Fm-3m Pt(100) on P63mc BeO(10-10), fit 4 by r²SCAN+rVV10 (remark: this method failed a lab check: work of separation) => interfacial work of separation 1.40 J/m2
NiBi3 in Pnma, dilute Ba solute by r²SCAN+rVV10 (remark: it replaces Bi) => ΔH_soln (at solute saturation) 0.36 eV, misfit volume ΔV 8.7 Å³ per solute atom
ordered Cs2KSb0.5P0.5 in P-6m2, +2% uniaxial deformation along [0001] by PBEsol (remark: doubtful: the gap is so narrow that the bands may be inverted) => me* 0.16 m_e
HfTiO4 in P21212, holes by HSE06 + spin-orbit coupling => thermoelectric power at 900 K and a carrier density of 1e+18 cm⁻³ 860 μV K⁻¹, thermoelectric power at 900 K and a carrier density of 1e+19 cm⁻³ 662 μV K⁻¹, thermoelectric power at 900 K and a carrier density of 1e+20 cm⁻³ 464 μV K⁻¹, thermoelectric power at 900 K and a carrier density of 1e+21 cm⁻³ 272 μV K⁻¹
zirconium disilicide in Cmcm, under 12 GPa by HSE06 => lowest ω_opt(Γ) (< 0 if imaginary) 181.1 1/cm
tetragonal BaTiO3(110)/ScAlN2(110) [wurtzite (10-10)] interface by r²SCAN+rVV10 with HSE06 band edges => VBM of BaTiO3 relative to ScAlN2 -2.50 eV, CBM of BaTiO3 relative to ScAlN2 -3.42 eV
Nb9Mn4Ge in I4/mcm by r²SCAN => heat of formation -0.13 eV atom⁻¹
Sr2GeSe4 in P21 by r²SCAN and r²SCAN+rVV10 => highest LO frequency of the IR-active modes 308 1/cm